Simulation summary

r2SCAN+rVV10 run on lanthanum ditelluride (LaTe2) (space group P4/nmm, no. 129) finished: 450 nm reflectance = 33 %, 550 nm reflectance = 26 %, 633 nm reflectance = 25 %, 650 nm reflectance = 24 %
r2SCAN meta-GGA run on HfZrTiAl (space group I-4m2, no. 119) finished: hafnium 5d occupation number per atom = 3.1, centroid of the occupied Hf 5d PDOS (EF = 0) = -1.60 eV, zirconium 4d occupation number per atom = 3.2, centroid of the occupied Zr 4d PDOS (EF = 0) = -1.67 eV, titanium 3d occupation number per atom = 2.8, centroid of the occupied Ti 3d PDOS (EF = 0) = -1.21 eV
r2SCAN meta-GGA run on LaIn(AsO4)2 (space group I-4, no. 82) (remark: signs depend on the cell's orientation) finished: electronic contribution to the electro-optic coefficient r63 = 0.05 pm/V, electronic contribution to the electro-optic coefficient r13 = 0.09 pm/V, electronic contribution to the electro-optic coefficient r41 = 0.05 pm/V, electronic contribution to the electro-optic coefficient r51 = 0.09 pm/V
r2SCAN meta-GGA run on Y2RhSb (space group Amm2) finished: small-sphere absorption in water over the 400–700 nm range = 15 μm²/μm³, small-sphere absorption in water over the 700–1350 nm range = 5.8 μm²/μm³
r2SCAN with spin–orbit coupling run on Ta2MnCoIr2Zn2 (space group P-4m2, no. 115) finished: Ta orbital moment for magnetization along the c axis = -0.016 Bohr magnetons, Co orbital moment for magnetization along the c axis = 0.063 Bohr magnetons, m_orb(Co) for M ∥ a = 0.060 Bohr magnetons
PBEsol+DMFT run on MoV5 (space group Cmmm, no. 65) finished: max. long-lived d moment (PM state) = 0.318 Bohr magnetons, maximum short-time (τ = 0) d-shell moment = 1.912 Bohr magnetons, quasiparticle mass renormalization = 1.293
HSE06 hybrid DFT run on ErAgP2Se6 (space group P-31c, no. 163) finished: ion-clamped dielectric constant = 6.42, real part of the refractive index = 2.53, birefringence Δn = 0.406, below-gap reflectance = 0.188, electronic part of the polarisability (αel) = 38.7 Å³ per formula unit
r2SCAN meta-GGA run on MnNi2 (space group Immm) finished: mean atomic volume = 11.4 Å³ per atom
r2SCAN+rVV10 run on ZrMnP2S (space group P21/m) finished: ΔHf = -1.06 eV/atom
HSE06 with spin–orbit coupling run on TiS3 (space group Cmcm), holes finished: Seebeck coefficient α for a doping density of 1e+18/cm³ at 600 K = 559 μV/K, Seebeck coefficient α for a doping density of 1e+19/cm³ at 600 K = 362 μV/K, Seebeck coefficient α for a doping density of 1e+20/cm³ at 600 K = 178 μV/K, Seebeck coefficient α for a doping density of 1e+21/cm³ at 600 K = 89 μV/K
r2SCAN with HSE06 band edges run on Y5ScN6 (space group C2/m, no. 12), S_N, 8j site at (0.24, 0.34, 0.75), most favorable growth conditions for the defect finished: energy of formation for net charge +1 with the electron chemical potential at the VBM = -0.58 eV, energy of formation for net charge 0 with the electron chemical potential at the VBM = 0.49 eV
r2SCAN meta-GGA run on CaCuAs2 (space group Pnma) finished: dNN(Cu–As) = 2.43 Å, minimum As–As interatomic distance = 2.51 Å, dNN(Ca–As) = 3.03 Å
r2SCAN meta-GGA run on SrMnPF (space group P4/nmm, no. 129), 300 K finished: lattice thermal conductivity along the a axis within a single 100 nm grain = 6.7 W/m·K, intragrain lattice thermal conductivity along b for a grain size of 100 nm = 6.7 W/m·K, single-grain lattice thermal conductivity κl (c axis, 100 nm grain) = 2.7 W/m·K
r2SCAN+rVV10 run on cesium dichloroiodide (CsICl2) (space group R-3m, no. 166) finished: highest phonon frequency ω_max = 294 cm^-1, zone-center wavenumber νLO of the highest longitudinal mode = 294 cm^-1, average phonon frequency ⟨ω⟩ = 106 cm^-1, equivalent Debye temperature for the first phonon frequency moment = 202 K, maximum phonon gap = 78 cm^-1, phonon zero-point energy EZP = 19.6 meV atom⁻¹
r2SCAN with spin–orbit coupling run on SrGaAlSe4 (space group P4/nbm), holes finished: Seebeck coefficient α for a doping density of 1e+18/cm³ at 900 K = 737 μV/K, Seebeck coefficient α for a doping density of 1e+19/cm³ at 900 K = 539 μV/K, Seebeck coefficient α for a doping density of 1e+20/cm³ at 900 K = 341 μV/K, Seebeck coefficient α for a doping density of 1e+21/cm³ at 900 K = 148 μV/K
r2SCAN with spin–orbit coupling run on SrMnRuP2 (space group I-4m2, no. 119) finished: Ru orbital moment for magnetization along [0.04 0 1] = 0.000 Bohr magnetons, orbital magnetic moment of ruthenium with spins along the b axis = 0.003 Bohr magnetons
r2SCAN meta-GGA run on IGZO (InGaZnO4) (space group P2/m, no. 10), (F_O–Li_Zn) defect complex, ordered alloy structure finished: lowest energy found at a separation of 3.85 Å relative to the nearest-neighbor pair (charge state 0) = 0.41 eV, lowest energy found at a separation of 4.44 Å relative to the nearest-neighbor pair (charge state 0) = 0.35 eV, lowest energy found at a separation of 4.95 Å relative to the nearest-neighbor pair (charge state 0) = 0.32 eV
r2SCAN meta-GGA run on PbSbO2Cl (space group Cmcm), at 300 K finished: κ-weighted median phonon group velocity for transport along the least conductive direction = 1.2 km/s, median relaxation time τ of the heat carriers in the most thermally resistive direction = 11 ps
r2SCAN+rVV10 run on KH7C3O3 (space group C2/m, no. 12) finished: Pugh's ductility index (B/G) = 3.16, compressional wave velocity = 4.53 km/s, transverse sound velocity = 2.14 km/s, average sound velocity = 2.41 km/s, θ_Debye = 351 K, κL,min = 1.2 W/m·K
HISS run on BaCdOPo (11-20) (space group P63mc, no. 186), d_slab = 11.1 Å finished: calculated smallest direct gap = 2.469 eV
r2SCAN meta-GGA run on Sr3Mg2Ag4 (space group C2/m, no. 12) finished: C44 = 17.1 GPa, C55 = 14.4 GPa, C66 = 21.6 GPa, C15 = 0.1 GPa, C25 = -3.3 GPa, C35 = -2.8 GPa
PBE0 run on hexagonal lanthanum oxide, (Sr_La–Zr_La) defect complex finished: pairing energy (energy cost of separating the pair) for Sr_La^- + Zr_La^+ → (Sr_La–Zr_La)^0 = 0.22 eV, pairing energy (energy cost of separating the pair) for Sr_La^- + Zr_La^- → (Sr_La–Zr_La)^2- = -0.04 eV
r2SCAN with HSE06 band edges run on Sr2Bi2O2Se3 (space group C2/m, no. 12), N_Se, Wyckoff site 2a, x = 0, y = 0, z = 0 finished: E_CBM - E(+/-) = 1.56 eV
r2SCAN+rVV10 run on RbNaLaBr5 (space group C2/c, no. 15) finished: Bader volume averaged over Rb sites = 30.9 Å^3, Bader volume averaged over Na sites = 10.6 Å^3, Bader volume averaged over La sites = 21.8 Å^3, Bader volume averaged over Br sites = 45.9 Å^3